compound & symmetry & method & remark & result \\
\hline
PoHgSe2 & C2/m & PET-MAD-S 1.6+D3(BJ) (machine-learned potential) & - & unit cell volume 230.5 Å³; number of formula units Z 2 \\
Cs2AuBr4 & Cmmm & r2SCAN+rVV10 & - & conventional cell volume 1056 Å³; number of formula units Z 4; volume per atom 37.70 Å³ \\
CdAsP & I212121 & PBEsol & - & unit-cell volume 277.6 Å³; number of atoms in the cell 12 \\
In4GaSb3P2 & Imm2 & PET-OMAD-S (machine-learned potential) & - & volume of the unit cell 584.4 Å³; number of formula units Z 2 \\
FeNi5Ge3 & P63/mcm & r2SCAN & - & unit cell volume (Z = 2) 211.1 Å³ \\
MoVS2Se2 & P-6m2 & BEEF-vdW & doubtful: it relaxed to a cell whose proportions differ from the given one's by over 8% & unit cell volume 124.4 Å³; number of formula units Z 1; volume per atom 20.73 Å³ \\
YAuLi & Cm & OFR2 & - & unit-cell volume (Z = 4) 240.7 Å³ \\
Nb3CrB7 & Cmcm & r2SCAN & - & cell volume V (Z = 4) 405.2 Å³; volume per atom 9.210 Å³ \\
ScNbN2Br2 & Pmm2 & MACE-MPA-0+D3(BJ) (machine-learned potential) & - & unit cell volume (6 atoms) 118.0 Å³ \\
TaRe & Pm-3m & r2SCAN & - & unit cell volume (2 atoms) 32.36 Å³ \\
HfZr3C4 & Pm-3m & PBEsol & - & cell volume V (8 atoms) 100.8 Å³ \\
Sr12Pb4Po3Te13 & Im-3m & r2SCAN+rVV10 & - & cell volume (64 atoms) 2363 Å³ \\
SrIn2Bi2 & P63/mmc & PBEsol & - & unit cell volume (10 atoms) 353.2 Å³ \\
Mn2ScSbO6 & R3 & r2SCAN & - & volume of the conventional unit cell (hexagonal axes) 346.2 Å³; number of atoms in the cell 30 \\
cubic potassium tantalate & - & PET-OMAD-S (machine-learned potential) & - & unit cell volume (Z = 1) 63.29 Å³; volume per atom 12.66 Å³ \\
Si5Sn & R32 & PW91 & - & unit cell volume (hexagonal axes) 326.0 Å³; number of atoms in the cell 18 \\